Task: estimate the HLE17 result for HfRh5Y4 [P4/mmm].
Answer: near-Fermi-level density of states (DOS, window half-width ≈ 0.2 eV) 0.510 states/eV per atom

Q: What does r2SCAN give for N6WZr3 [Cmc2_1]?
A: The ωLO,max is 946 cm^-1.